Simulation summary

Q: What does DFT-r2SCAN give for RbAuBr4 (space group P21/c)?
A: The r2SCAN gap without the coupling is 1.67 eV.

Q: What does r2SCAN with spin–orbit coupling give for holes in Cu3PSe3S (space group Cm) (remark: The undoped crystal's own electrons and holes change the coefficient by 10 μV/K or more up to 10¹⁹ per cm³ at 600 K and up to 10²⁰ at 900 K, and the second set's often at heavier doping and lower temperature too. Those values, of which some even have their sign reversed, hang on the gap, and on giving electrons and holes the same relaxation time. r2SCAN usually makes a gap too narrow. HSE06 gives these bands a gap of 1.10 eV)?
A: The highest power factor over relaxation time (300 K) is 21 ×10¹⁰ W/(m K² s), the highest power factor over relaxation time (600 K) is 63 ×10¹⁰ W/(m K² s) and the highest power factor over relaxation time (900 K) is 92 ×10¹⁰ W/(m K² s).

Q: What does DFT-r2SCAN give for tetragonal Ge3 Mg1 Pt4 Sr2 (space group P-4m2)?
A: The states at the Fermi level per eV per atom of its element (Sr 4d) is 0.50, the states at the Fermi level per eV per atom of its element (Pt 5d) is 0.38, the states at the Fermi level per eV per atom of its element (Ge 4s) is 0.048 and the states at the Fermi level per eV per atom of its element (Ge 4p) is 0.65.

Q: What does r2SCAN+rVV10 give for monoclinic Br6 In2 Pb1 Tl2 (space group C2/m)?
A: The field gradient Vzz (Tl) is -4.89 ×10²¹ V/m², the field gradient's asymmetry (Tl) is 0.81, the field gradient Vzz (Pb) is 6.25 ×10²¹ V/m², the field gradient's asymmetry (Pb) is 0.19, the field gradient Vzz (In) is 0.94 ×10²¹ V/m² and the field gradient's asymmetry (In) is 0.12.

Q: What does DFT-r2SCAN give for tetragonal Bi1 F1 Mg1 O2 (space group P4mm)?
A: The electron Frohlich coupling is 2.24, the electron polaron binding is 111 meV, the electron polaron mass is 0.59 m_e, the hole Frohlich coupling is 5.80 and the mean longitudinal polar phonon is 48 meV.

Q: What does DFT-r2SCAN give for Y3BiO3 (space group C2/m)?
A: The energy of formation is -3.05 eV/atom.

Q: What does phonons alone in r2SCAN, at 300 K give for Zr3NbBe2B6 (space group P6/mmm) (spin-orbit: if heavy)?
A: The phonon-limited resistivity at 300 K is 10.54 μΩ cm and the mean free path of electrons at 300 K in r2SCAN, with any correction for spin-orbit coupling is 16.9 nm.

Task: estimate the DFT-r2SCAN result for the (11-1) facet of wolframite-type InTaO4.
Answer: surface energy 1.07 J/m2